Simulation summary

## LuSc3Mo4C8 [P3m1]
r²SCAN results
net moment: 0.00 μB per atom

## CaCoIn4 [Pmma, orthorhombic]
r²SCAN results
remark: metallic, and in good metals electrons carry most of the heat
bulk over shear modulus: 1.51
longitudinal sound speed: 3.93 km/s
transverse sound speed: 2.33 km/s
mean sound speed: 2.58 km/s
Debye temperature: 274 K
minimum lattice thermal conductivity: 0.61 W/(m K)

## Ba3As2P [P-62m, hexagonal], p-type conduction
HSE06 + spin-orbit coupling results
highest power factor over relaxation time (with a coefficient of at least 100 microvolt per K, 300 K): 3.3 ×10¹⁰ W/(m K² s)

## GaHfSbO6 [P4_2nm, tetragonal]
r2SCAN+rVV10 results
density: 7.60 g/cm³
energy above competing phases: 39 meV/atom
cohesive energy: 5.79 eV/atom

## Pm-3m Na3OCl(100) on Fm-3m SrS(100)
r2SCAN+rVV10 with HSE06 band edges results
valence offset (film less substrate): -0.310 eV
conduction offset (film less substrate): -0.0648 eV

## Cs4ZnP2 [R-3m, rhombohedral]
r2SCAN+rVV10 results
energy of formation: -0.53 eV per atom

## RbKCd2Cl6 [Cmcm]
r2SCAN+rVV10 results
electrons per atom (filled shells, Cl 3p): 5.7
band centre from the valence band top (filled shells, Cl 3p): -1.14 eV

## scheelite-type sodium bismuth tungstate [I-4, tetragonal]
r²SCAN results
bulk over shear modulus: 2.50
longitudinal sound speed: 4.01 km/s
transverse sound speed: 2.05 km/s
mean sound speed: 2.29 km/s
Debye temperature: 289 K
minimum lattice thermal conductivity: 0.81 W/(m K)

## Ag7Nb8O24 [Pm, monoclinic]
r²SCAN results
remark: the magnetic order is undecided
net moment: 0.03 μB per atom

## NaFeN [P2_1/c, monoclinic]
r²SCAN results
field gradient Vzz (N): -1.47 ×10²¹ V/m²
field gradient's asymmetry (N): 0.55
quadrupole coupling size (N): 0.728 MHz
highest NQR line (N): 0.646 MHz

## MoMn5Co6 [Immm, orthorhombic]
r²SCAN results
states at the Fermi level: 0.51 per eV per atom

## AgMgIrF6 [P-31c]
r²SCAN results
field gradient Vzz (F): 13.8 ×10²¹ V/m²
field gradient's asymmetry (F): 0.51

## Ca3Se2Cl2 [R-3m, rhombohedral]
HSE results
computed least direct gap: 4.56 eV

## AgAu2GaTe4 [I-42m, tetragonal]
r2SCAN+rVV10 results
mean Bader basin volume (Ag): 24.3 Å³
mean Bader basin volume (Au): 28.4 Å³
mean Bader basin volume (Ga): 18.6 Å³
mean Bader basin volume (Te): 34.6 Å³

## HgCdSe2 [I-42d], (101) surface, ending in half a plane of Hg over Se and Hg, from the bulk band edges
r2SCAN+rVV10 results
surface ionization energy: 5.98 eV

## La3SbN2 [Pmmn, orthorhombic]
r2SCAN+rVV10 results
bulk modulus: 74 GPa

## MgHg2Se3 [Imm2, orthorhombic], La_Hg, Δμ at the growth limit of lowest defect ΔHf
r2SCAN+rVV10 with HSE06 band edges results
formation energy with Fermi level at valence band top (charge +1): 0.49 eV
formation energy with Fermi level at valence band top (charge 0): 1.45 eV

## BeMg3S2Te2 [R3m, rhombohedral]
r²SCAN results
hole mass (harmonic mean over directions): 0.480 m_e
shear modulus (Hill average): 20.33 GPa
Young's modulus (Hill average): 53.85 GPa
elastic constant C11: 84.64 GPa
elastic constant C12: 34.68 GPa

## Ti5Ir6In [Cmmm]
r²SCAN results
permittivity at 633 nm (ε1): 16
permittivity at 633 nm (ε2): 29

## Nb2VRu5B2 [P4/mbm]
r²SCAN results
unscreened plasma energy of free electrons: 2.88 eV
least unscreened plasma energy over polarisations: 1.44 eV
lowest plasmon: 14.92 eV
sunlight absorbed by an opaque piece: 42 %
daylight through a 10 nm film: 9 %
width of hyperbolic range: 0.28 eV

## Cs9Au7Sn2 [P-42m, tetragonal]
HSE results
computed band gap: 0.38 eV

## ErFeO3 [Pnma], on the r2SCAN+U structure
HSE results
remark: on the structure from r²SCAN+U, of the electrons alone, at long wavelengths
refractive index: 2.22
birefringence: 0.0576

## Sc5SeS5 [C2/m, monoclinic]
r2SCAN+rVV10 results
density: 3.61 g/cm³
energy above competing phases: 43 meV/atom
cohesive energy: 5.70 eV/atom
states at Fermi level: 0.36 per eV per atom

## ZnInSiHfOx glass (Zn:In:Si:Hf = 35:26:26:13)
r2SCAN+rVV10 results
remark: a learned potential made the glass
harmonic heat capacity (100 K): 0.188 J/(g K)
harmonic heat capacity (150 K): 0.273 J/(g K)
harmonic heat capacity (200 K): 0.338 J/(g K)
harmonic heat capacity (250 K): 0.388 J/(g K)
harmonic heat capacity (300 K): 0.426 J/(g K)
harmonic heat capacity (400 K): 0.478 J/(g K)